PET-MAD-S 1.6 (machine-learned potential) predicts that FrAu3S2 (P-3m1) has an elastic constant C44 of 6.57 GPa, a Poisson's ratio (Hill average) of 0.284, a longitudinal speed of sound in a polycrystal of 1.516 km/s, a transverse speed of sound in a polycrystal of 0.832 km/s and an elastic Debye temperature of 87.96 K. MACE-MPA-0 (machine-learned potential) gives RbK5As2 (P3m1) an elastic constant C44 of 6.72 GPa, a Poisson's ratio (Hill average) of 0.271, a longitudinal speed of sound in a polycrystal of 3.339 km/s, a transverse speed of sound in a polycrystal of 1.873 km/s and an elastic Debye temperature of 183.4 K. r2SCAN meta-GGA predicts that Cu2TeSe6 (P-31m) has an elastic constant C44 of 20.10 GPa, a Poisson's ratio (Hill average) of 0.359, a longitudinal speed of sound in a polycrystal of 3.998 km/s, a transverse speed of sound in a polycrystal of 1.873 km/s and an elastic Debye temperature of 228.3 K.